First-principles data

LiGaCl4 [No. 82] was studied in WC, where its unit cell volume equals 348.6 Å³ and its number of atoms in the cell equals 12. orthorhombic Cu3Ge was studied in HSE06, where its unit cell volume equals 102.0 Å³, its number of atoms in the cell equals 8 and its volume per atom equals 12.75 Å³. Co2NiPt2Cu [No. 139] was studied in PET-OMat-S (machine-learned potential), where its unit cell volume equals 306.5 Å³ and its number of formula units Z equals 4. Within PBEsol, karrooite (MgTi2O5) [Cmcm] is found to have a unit cell volume (32 atoms) of 360.9 Å³ and a volume per atom of 11.28 Å³. Within PET-MAD-S 1.6 (machine-learned potential), HgZn7S8 [P3m1] is found to have a unit cell volume of 325.0 Å³, a number of atoms in the cell of 16 and a volume per atom of 20.31 Å³. Within mBEEF, Zr4TeSe3 [No. 25] is found to have a unit cell volume of 165.2 Å³ and a number of atoms in the cell of 8. Within PBE, body-centered cubic Nb is found to have a unit cell volume (2 atoms) of 36.24 Å³. InAl2PAs2 [No. 12] was studied in MACE-MPA-0 (machine-learned potential), where its unit cell volume (12 atoms) equals 231.1 Å³ and its volume per atom equals 19.25 Å³.